{"compound": "orthorhombic Sr3ZrHfSnO9", "space_group": "Amm2", "method": "MACE-MPA-0 (machine-learned potential)", "unit cell volume (Z = 2) [Å³]": 428.1, "volume per atom [Å³]": 14.27}
{"compound": "orthorhombic YCoSn", "space_group": "Pnma", "method": "DFT (r2SCAN)", "unit cell volume [Å³]": 252.8, "number of formula units Z": 4}
{"compound": "orthorhombic nickel monoboride (NiB)", "space_group": "Cmcm", "method": "DFT (r2SCAN)", "cell volume (Z = 4) [Å³]": 63.21}
{"compound": "monoclinic Li2NiPbO4", "space_group": "P2/m", "method": "hybrid DFT (HSE06)", "unit cell volume [Å³]": 82.67, "number of formula units Z": 1}
{"compound": "Sc3Mn2IrSnGe2", "space_group": "Amm2", "method": "DFT (r2SCAN)", "conventional cell volume [Å³]": 326.4, "number of formula units Z": 2, "volume per atom [Å³]": 18.13}
{"compound": "monoclinic LaAu3C3", "space_group": "Cm", "method": "DFT (r2SCAN)", "cell volume [Å³]": 1973, "number of formula units Z": 16}
{"compound": "cubic In4PN3", "space_group": "P-43m", "method": "optB86b-vdW", "unit cell volume [Å³]": 144.4, "number of atoms in the cell": 8}
{"compound": "SrTa2Pt2", "space_group": "I4/mmm", "method": "DFT (PBEsol)", "volume of the unit cell (Z = 2) [Å³]": 216.0}
{"compound": "monoclinic HfZrMo2N4", "space_group": "Cm", "method": "DFT (PBEsol)", "volume of the unit cell [Å³]": 339.1, "number of formula units Z": 4, "volume per atom [Å³]": 10.60}
{"compound": "cubic CoTi2", "space_group": "Fm-3m", "method": "DFT (PBE)", "unit cell volume [Å³]": 194.9, "number of formula units Z": 4}
{"compound": "monoclinic silicon(IV) bromide (SiBr4)", "space_group": "C2/c", "method": "rev-vdW-DF2", "unit-cell volume (Z = 4) [Å³]": 661.6}
{"compound": "monoclinic Cu7Ni4Ti2VO14", "space_group": "C2/m", "method": "DFT (r2SCAN)", "unit-cell volume (56 atoms) [Å³]": 611.0}
{"compound": "C2H4O2SSe", "space_group": "Pc", "method": "rVV10", "cell volume (Z = 2) [Å³]": 231.3}
{"compound": "orthorhombic NiPdTe", "space_group": "Pnma", "method": "r2SCAN+rVV10", "unit cell volume (Z = 4) [Å³]": 196.9}
{"compound": "SiC", "space_group": "P3m1", "method": "Tersoff (force field)", "volume of the conventional unit cell (6 atoms) [Å³]": 63.28, "volume per atom [Å³]": 10.55}
{"compound": "Ba2NbMoO6", "space_group": "Fm-3m", "method": "hybrid DFT (HSE06)", "cell volume (40 atoms) [Å³]": 546.0}
{"compound": "tetragonal LaMn2Ge2", "space_group": "I4/mmm", "method": "MACE-MPA-0 (machine-learned potential)", "unit cell volume [Å³]": 186.8, "number of formula units Z": 2}
{"compound": "orthorhombic W2NiC2", "space_group": "Pmm2", "method": "DFT (r2SCAN)", "volume of the conventional unit cell [Å³]": 627.6, "number of atoms in the cell": 60, "volume per atom [Å³]": 10.46}
{"compound": "trigonal MgZn3O4", "space_group": "P3m1", "method": "rigid-ion Morse (force field)", "unit cell volume [Å³]": 93.88, "number of formula units Z": 1}
{"compound": "C49 HfSi2", "space_group": "Cmcm", "method": "PET-OMat-S (machine-learned potential)", "unit cell volume [Å³]": 197.0, "number of formula units Z": 4}
{"compound": "CaPb3Br8", "space_group": "Pm-3m", "method": "r2SCAN+rVV10", "volume of the conventional unit cell (12 atoms) [Å³]": 382.3}
{"compound": "monoclinic GaNbMoO7", "space_group": "P2_1/c", "method": "r2SCAN+rVV10", "cell volume V (Z = 4) [Å³]": 446.0}
{"compound": "Ti2PtSiGe", "space_group": "Pmc21", "method": "DFT (r2SCAN)", "unit-cell volume [Å³]": 152.1, "number of atoms in the cell": 10}
{"compound": "hexagonal Au2In", "space_group": "P6_3/mmc", "method": "DFT (PBE)", "cell volume V (6 atoms) [Å³]": 118.0}
{"compound": "tetragonal Pb2ZrO4", "space_group": "I4/mmm", "method": "DFT (PBEsol)", "volume of the conventional unit cell (14 atoms) [Å³]": 216.8}
{"compound": "tetragonal RuSi2", "space_group": "P4/mmm", "method": "DFT (PBEsol)", "unit cell volume (3 atoms) [Å³]": 42.51}
{"compound": "C5H8BrIN2OS", "space_group": "P-1", "method": "r2SCAN+D3(BJ)", "cell volume V [Å³]": 492.7, "number of atoms in the cell": 38}
{"compound": "K3NaSi4", "space_group": "P21/c", "method": "DFT (r2SCAN)", "unit cell volume (32 atoms) [Å³]": 982.4}
{"compound": "trigonal Ba3YFe2O9", "space_group": "P3m1", "method": "r2SCAN+U", "unit cell volume (30 atoms) [Å³]": 421.8, "volume per atom [Å³]": 14.06}
{"compound": "monoclinic digallium pentatelluride (Ga2Te5)", "space_group": "C2/m", "method": "SevenNet-0+D3(BJ) (machine-learned potential)", "unit cell volume [Å³]": 435.5, "number of atoms in the cell": 14, "volume per atom [Å³]": 31.11}
{"compound": "rhombohedral BiTiO3", "space_group": "R3m", "method": "DFT (PBEsol)", "cell volume V (hexagonal axes) [Å³]": 185.2, "number of formula units Z": 3}
{"compound": "orthorhombic MgSnAsP", "space_group": "I2_12_12_1", "method": "r2SCAN+rVV10", "conventional cell volume [Å³]": 416.3, "number of atoms in the cell": 16}